Compound, Symmetry, Functional, Result
SrPbHfTiO6, Pmmm, SevenNet-0+D3(BJ) (machine-learned potential), cell volume (10 atoms) 131.0 Å³; volume per atom 13.10 Å³
MoTaN2, P-3m1, MACE-MPA-0 (machine-learned potential), cell volume (Z = 1) 42.09 Å³
Ir2W, C2/m, GGA-PBEsol, cell volume (Z = 4) 174.1 Å³
NbTa2TiN4, P2/m, GGA-PBE, cell volume (Z = 1) 83.85 Å³
Ga2IrZr, Cmcm, r²SCAN, cell volume (Z = 4) 265.9 Å³
Cu4EuP3, P4/mmm, r2SCAN+rVV10, cell volume (Z = 1) 117.7 Å³
PdZrGe, P-62m, GGA-PBEsol, cell volume (Z = 3) 151.1 Å³
Al2AsSb, R3m, PET-MAD-S 1.6 (machine-learned potential), cell volume (hexagonal axes) 314.1 Å³; number of formula units Z 3; volume per atom 26.17 Å³
copper aluminum diselenide (CuAlSe2), Pmn21, r²SCAN, cell volume 175.4 Å³; number of atoms in the cell 8
Al2GaPd2, P-3m1, GGA-PBE, cell volume 82.05 Å³; number of atoms in the cell 5
Al5Cu2Ni3, P4/mmm, PET-OMat-S (machine-learned potential), cell volume 124.6 Å³; number of formula units Z 1; volume per atom 12.46 Å³
Hf4AlC2, Cmcm, r²SCAN, cell volume 446.6 Å³; number of atoms in the cell 28
GaSn2Zr, I4/mmm, GGA-PBEsol, cell volume 168.4 Å³; number of formula units Z 2; volume per atom 21.05 Å³
WNbO5, P4/nmm, MS0, cell volume 200.5 Å³; number of formula units Z 2
GeMgO2, P21/m, GGA-PBEsol, cell volume 107.6 Å³; number of atoms in the cell 8
PdTiS2, P-6m2, OFR2, cell volume (4 atoms) 70.19 Å³
wurtzstannite CZTS, -, PET-OMat-S+D3(BJ) (machine-learned potential), cell volume (16 atoms) 312.5 Å³; volume per atom 19.53 Å³
AlAu, P21/m, PET-OMAD-S (machine-learned potential), cell volume 136.0 Å³; number of formula units Z 4
Sr2LuTaO6, R-3, HSE, cell volume (hexagonal axes) 415.2 Å³; number of atoms in the cell 30
IrNbTa2, P42/mmc, GGA-PBEsol, cell volume (Z = 2) 133.7 Å³
K2PdPbO4, I-4m2, GGA-PBEsol, cell volume (Z = 2) 237.1 Å³
ZrTi2Fe9, R-3m, r²SCAN, "cell volume (hexagonal axes, Z = 3) 485.3 Å³"
NiMnCaP2, I-4m2, MACE-MPA-0 (machine-learned potential), cell volume 149.5 Å³; number of atoms in the cell 10; volume per atom 14.95 Å³
Al2NP, Pmn21, PBE+D3(BJ), cell volume 116.1 Å³; number of atoms in the cell 8; volume per atom 14.51 Å³